First-principles data

WRuCo4 (F-43m) | rMS-RPBEl (remark: doubtful) | volume: 12 Å³/atom
BaCoTeO₅ (C2/c, No. 15) | r2SCAN+U | nearest neighbours (Te–O): 1.92 Å | nearest neighbours (Co–O): 1.97 Å | nearest neighbours (Ba–O): 2.64 Å
W3TiC4 (Amm2) | r2SCAN+SOC | volume: 10 Å³/atom
Li₅CrI₈ (Cmmm, No. 65) | r2SCAN+U+rVV10 | elastic constant (C11): 32.7 GPa | elastic constant (C12): 11.9 GPa | elastic constant (C13): 9.5 GPa | elastic constant (C22): 36.3 GPa | elastic constant (C23): 11.2 GPa | elastic constant (C33): 40.2 GPa
YWN3 (Cmcm), (001) surface, 6.0 Å film | r2SCAN+rVV10+SOC | surface electron affinity: 4.1 eV
RbPmF₄ (Pnma, No. 62) | r2SCAN shifted to the HSE06 gap (remark: 4f levels left out) | onset of direct absorption at 1 per μm: 9.32 eV | theoretical onset above band gap: 0.16 eV | onset of direct absorption at 10 per μm: 10.02 eV | direct absorption at 589 nm: 0.00 per μm | efficiency of an ideal solar cell 0.5 μm thick by direct absorption: 0.0 %
perovskite SrBiO₃(101̄) grown on tetragonal InGaSb₂(100) [zincblende (110)] | r2SCAN+rVV10 | work of separation: 1.59 J/m² | shortest distance across: 1.79 Å | interface dipole: 0.50 eV
RbAs2Cl8 (C2/m) | r2SCAN+rVV10 | mean electron effective mass: 9.90 m_e
Hf₂MnCo₂ (Immm, No. 71) | r2SCAN | sizes of spin moments (with spin-orbit coupling, Mn): 3.30 μB | sizes of spin moments (with spin-orbit coupling, Co): 0.88 μB
CuBC₄N₄ (P4̄3m, No. 215), F_C, substitution level 1/16 | PBEsol | theoretical widest gap near the Fermi level: 1.310 eV | theoretical gap between filled and empty levels: 0.805 eV
Ca₃GaN₃ (P6₃/m, No. 176), negative charge carriers (e⁻) | r2SCAN + spin-orbit coupling | highest power factor over relaxation time (300 K): 2.1 ×10¹⁰ W/(m K² s) | highest power factor over relaxation time (600 K): 5.8 ×10¹⁰ W/(m K² s) | highest power factor over relaxation time (900 K): 10 ×10¹⁰ W/(m K² s)
SrGeTeO₆ (P312, No. 149), negative charge carriers (e⁻) | r2SCAN + spin-orbit coupling | Seebeck coefficient at 300 K (doping 1e+18 per cm³): -400 μV/K | Seebeck coefficient at 300 K (doping 1e+19 per cm³): -210 μV/K | Seebeck coefficient at 300 K (doping 1e+20 per cm³): -68 μV/K
Co₂PaReO₈ (Cmmm, No. 65) | r2SCAN+U | sizes of spin moments (with spin-orbit coupling, Co): 2.59 μB
SrAlSiN₃ (P2₁, No. 4) | r2SCAN | electron Frohlich coupling: 1.71 | electron polaron binding: 124 meV | electron polaron mass: 1.0 m_e | hole Frohlich coupling: 2.12 | hole polaron binding: 156 meV | hole polaron mass: 1.7 m_e
CdI2-type HfSe₂ | r2SCAN+rVV10 with HSE06 band edges | p type limit above valence band: -0.20 eV | n type limit below conduction band: -1.10 eV
double perovskite Gd₂ZnTiO₆ | r2SCAN | highest phonon frequency: 689 cm-1 | mean phonon frequency: 319 cm-1 | Debye temperature of the mean phonon frequency: 611 K | widest phonon gap: 25 cm-1 | zero point energy: 59.2 meV/atom | isochoric specific heat at 298 K: 0.382 J/(g K)
Ag2Au4Zn5 (C2/m) | r2SCAN | states at Fermi level with spin-orbit coupling: 0.27 per eV per atom
CeB4 (P4/mbm) | LDA | spin moment of Ce: 0.00 μB
Ta₃Nb₃Sb₂ (Pmm2, No. 25) | r2SCAN | absorption of a small sphere in water (400 to 700 nm): 9.8 μm²/μm³ | absorption of a small sphere in water (700 to 1350 nm): 3.8 μm²/μm³
SrAu₅Ge₂ (Immm, No. 71) | r2SCAN | resistivity times mean free path along worst axis: 20.0 ×10⁻¹⁶ Ω m²
K₂RuO₂F₄ (C2/m, No. 12) | r2SCAN | mean electron effective mass: 12.00 m_e
CaMgAg (Cmcm, No. 63) | r2SCAN | unscreened plasma energy of free electrons: 5.42 eV | least unscreened plasma energy over polarisations: 4.59 eV | lowest plasmon: 8.97 eV | plasmonic quality −ε1/ε2 at 633 nm: 1.6 | sunlight absorbed by an opaque piece: 22 % | daylight through a 10 nm film: 42 %
ZrRu in contact with AlN(0001) | r2SCAN with HSE06 band edges (remark: this method failed its lab check) | electron barrier: 2.50 eV | hole barrier: 3.10 eV
Mg₂Ta₂O₇ (P1̄, No. 2) | r2SCAN | formation energy: -3.1 eV/atom
Ag2Co2NpS6 (C2/m) | r2SCAN | effective density of valence states at 300 K: 5.1e+19 per cm³ | distance to the next valence band of its spin: 0.44 eV | distance to the valence top of the other spin: 0.47 eV
Yb2RuH6 (Fm-3m), 99Ru Mössbauer spectrum | r2SCAN | isomer shift against Ru metal (Ru): -0.15 mm/s | quadrupole coupling (Ru): 0.00 mm/s
AuAl (P2₁/m, No. 11), at T = 300 K | r2SCAN (remark: metallic, and in good metals electrons carry most of the heat; the lattice part leaves out scattering by electrons, so may be too high) | electronic thermal conductivity by Wiedemann Franz at 300 K (PBEsol): 69 W/(m K) | lattice thermal conductivity: 2.5 W/(m K) | isotopically pure lattice thermal conductivity: 2.5 W/(m K) | lattice thermal conductivity in 100 nm grains: 1.8 W/(m K) | lattice thermal diffusivity: 1.1 mm²/s | isochoric heat capacity: 2.27 MJ/(m³ K) | heat capacity weighted anharmonic linewidth percent of frequency: 3.5
Hg₂SnS₂Te (I4/mmm, No. 139) | r2SCAN | volume: 25 Å³/atom
LaPt₂CuGa₂ (Cmmm, No. 65) | r2SCAN | states at the Fermi level: 0.51 per eV per atom
Cd₃Zn₄Se₇ (R3m, No. 160) | SevenNet-l3i5 (machine-learned potential) (remark: without LO-TO splitting) | highest zone-center phonon frequency: 207 cm-1
SrV₆O₁₁(101̄0) surface (P6₃/mmc, No. 194), terminated by VO₄ (out of SrVO₄), with 4 V beneath | r2SCAN | work function: 3.8 eV
1T-HfTe₂ | r2SCAN+rVV10 | surface energy of the lowest termination of the easiest face: 0.17 J/m² | work function of the lowest termination of the easiest face: 4.89 eV